Simulation summary

DFT-r2SCAN gives indium vanadate (InVO4) (#12) a distance between the nearest vanadium and oxygen atoms of 1.65 Å and a distance between the nearest indium and oxygen atoms of 2.03 Å. DFT-PBEsol gives BaLaAg2Sb2 (#164) a volume of 28.1 Å³/atom. HSE06 without spin-orbit coupling, at 300 K predicts that Sr3PbO4 (#160) (carriers: holes) has a hole density-of-states effective mass (HSE06, no SOC) of 0.34 m0. DFT-r2SCAN predicts that KAmNb4O12 (#38) has an electron density-of-states effective mass of 6.8 m0, an effective density of states for electrons at room temperature of 4.4e+20 cm^-3, a spacing of the two lowest conduction bands in the spin channel of the CBM of 0.62 eV, an exchange splitting between the conduction band minima of the two spin channels of 0.63 eV, an effective mass (holes) of 4.6 m0 and a m_h* (DOS) of 5.3 m0. r2SCAN+rVV10 predicts that Cs2RhBr2Cl4 (#139) has a distance between the nearest rhodium and chlorine atoms of 2.34 Å, a distance between the nearest rhodium and bromine atoms of 2.46 Å and a distance between the nearest cesium and chlorine atoms of 3.57 Å. DFT-r2SCAN gives YSc2Ga (#63) a distance between the nearest scandium and gallium atoms of 2.87 Å and a distance between the nearest yttrium and gallium atoms of 3.01 Å. DFT-r2SCAN predicts that LaTiTa3O11 (#5) has an energy spacing of the two uppermost valence bands of 0.00 eV. optPBE-vdW predicts that HgZnSSe (R3m) (-1.5% biaxial strain in the (0001) plane, other dimensions held) has a softest optical mode frequency at q = 0 (negative if unstable) of 14.09 cm⁻¹. r2SCAN + SOC predicts that V4Ru3Pt2 (C2/m) has an orbital magnetic moment of platinum with spins along [0.86 0 1] of -0.003 Bohr magnetons. r2SCAN+rVV10 predicts that the Ta3N5(001)/BaAu2P4(111) interface has a minimum atom–atom distance between film and substrate of 1.69 Å and a potential step due to the interface dipole of -0.24 eV. r2SCAN+rVV10 with HSE06 band edges predicts that interstitial H in Ba2TeSe2 (I4/mmm) has a number of unpaired electrons per defect of charge +1 of 0.00, a number of unpaired electrons per defect of charge 0 of 1 and a number of unpaired electrons per defect of charge -1 of 0.00. r2SCAN+rVV10 predicts that 1T-Gd2CBr2 has an effective density of states in the valence band at room temperature of 1e+20 cm^-3, an energy offset ΔE to the next same-spin valence band of 0.00 eV and an energy offset to the valence-band maximum of the other spin channel of 0.16 eV. DFT-HSE06 predicts that Ta2NbB6 (#166) (remark: doubtful: it includes the strain energy of another functional's geometry) has a ΔE_f of -0.76 eV atom⁻¹. DFT-r2SCAN predicts that AgAsO3 (#12) (remark: has imaginary modes) has a most negative vibrational frequency of the lattice of -19 cm⁻¹ and a highest phonon frequency ω_max of 755 cm⁻¹. r2SCAN+U predicts that NiMn15O32 (#166) has a calculated bandgap of 1.88 eV. r2SCAN with HSE06 band edges gives Pb3Ta in contact with Al2O3 (remark: a learned potential made the glass; doubtful) a Schottky barrier to the valence band of 4.175 eV. PET-OMat-S (machine-learned potential) predicts that Ag3Cu5 (#10) (+3% biaxial strain in the (001) plane, other dimensions held) has a ΔE vs. the undeformed cell of 17.42 meV/atom and an average in-plane stress (σ_xx + σ_yy)/2 (tensile > 0) of 6.058 GPa. DFT-r2SCAN predicts that ordered Rb1.5Na0.5CrO4 (#164) has a magnitude of C_Q(Cr) of 4.72 MHz and a highest NQR transition frequency for Cr of 2.36 MHz. DFT (LDA) gives AuBiF4 (#141) (remark: doubtful: it includes the strain energy of another functional's geometry) a ΔE_f of -1.74 eV atom⁻¹. DFT-HSE06 predicts that the (110) facet of Pb3P2S8 (#198) (outermost layer S, subsurface half a layer of Pb2S4, S, P, S, Pb, Pb and S, from the bulk band edges) has a surface EA of 3.39 eV. DFT-r2SCAN gives the (10-10) surface of LaMgPd (P-62m) (ending in La over Pd) a surface energy per unit area of 1.04 J/m2. r2SCAN+D3(BJ) predicts that MgAu2S4 (#88) has a harmonic average of the effective mass of holes over crystal directions of 1.066 m0. DFT-r2SCAN gives CaAgTe2 (P21) a calculated density of 5.39 g/cm³, an E_compound − E_competing phases of 25 meV/atom, an atomization energy per atom of 3.35 eV atom⁻¹ and a density of states at the Fermi level of 0.22 per eV per atom. DFT-HSE06 gives HfTiO (#156) (on the lattice of HfZrO) a calculated bandgap of 0.00 eV. r2SCAN+rVV10 predicts that the tetragonal MoO2(100)/CaZrO3(001) interface (remark: this method failed a lab check: work of separation) has a W_sep of 1.24 J/m2. DFT-r2SCAN predicts that Sr4Mg3Zn (P4/mmm) has a volume of 34.9 Å³/atom. DFT-r2SCAN gives Cd5(BO3)3F (#8) an elastic constant C46 of 4.5 GPa. BEEF-vdW predicts that CoPd3Pt3 (#160) (spins ferromagnetic) has a magnetization M of 0.47 μB per atom. PET-OMat-S (machine-learned potential) gives SrCa2Mg2Ga2 (#166) (remark: without LO-TO splitting) a maximum zone-center phonon frequency (no LO-TO splitting) of 236 cm⁻¹. Ziman's formula (on r2SCAN's electron-phonon coupling, with PBEsol's spin-orbit correction) gives MgPtGa4 (#63) a r2SCAN phonon-limited temperature coefficient of resistivity α at room temperature with any correction for spin-orbit coupling of 0.345 % per K. r2SCAN+rVV10 with HSE06 band edges predicts that a boron-on-arsenic antisite (BAs) in K3BAs2 (#15) (in the growth that favours it most) has a formation energy at the VBM for charge state 0 of 3.04 eV, a formation energy at the VBM for charge state -1 of 4.29 eV and a formation energy at the VBM for charge state -2 of 6.79 eV. DFT-r2SCAN gives V2W6Al (#12) a distance between the nearest vanadium and tungsten atoms of 2.63 Å, a closest W–W contact distance of 2.65 Å and a distance between the nearest tungsten and aluminum atoms of 2.72 Å.